DFT results

With r2SCAN+rVV10, we obtain for triclinic Cs12CrAs14O4I4 in P1 (non-spin-polarized) a formation energy of -1.10 eV/atom.
With r2SCAN+rVV10, we obtain for triclinic Hf2SSe3 in P-1 a density of 6.870 g/cm³, a mean distance to the nearest neighbour of 2.601 Å, a lattice constant a of 6.674 Å, a lattice constant b of 7.443 Å, a lattice constant c of 7.443 Å and a mean distance from the Hf site to its 6 nearest neighbours of 2.637 Å.
Calculations on rhombohedral Cs6VF12 in R-3 with r2SCAN yield a magnetisation of 0.022 T and a spin polarisation at Fermi level of -100 %.
Calculations on tetragonal Ag2BeSiTe4 in I-4 with r2SCAN and r2SCAN+rVV10 yield a refractive indices for light polarised (across c) of 3.022 and a refractive indices for light polarised (along c) of 2.991.
With r2SCAN, we obtain for Heusler Au2ZrIn a vibrational free energy (50 K) of 16 meV/atom, a vibrational free energy (100 K) of 7 meV/atom, a vibrational free energy (200 K) of -25 meV/atom, a vibrational free energy (298 K) of -69 meV/atom, a vibrational free energy (600 K) of -250 meV/atom and a vibrational free energy (1000 K) of -549 meV/atom.
With r2SCAN+rVV10, we obtain for monoclinic TlFeTe2 in C2/m a largest atomic moment of 3.23 μB, a magnetisation of 0.00 T and a lead of parallel spins over the best other order of -299 meV per magnetic atom.
With r2SCAN, we obtain for monoclinic TbNi2B2 in C2/c a states at the Fermi level per eV per atom of its element (Tb 5d) of 0.55, a states at the Fermi level per eV per atom of its element (Ni 3d) of 0.44 and a states at the Fermi level per eV per atom of its element (B 2p) of 0.29.
With r2SCAN+U, we obtain for CuAl2O4 in P1 a nearest neighbours (Al–O) of 1.77 Å and a nearest neighbours (Cu–O) of 1.85 Å.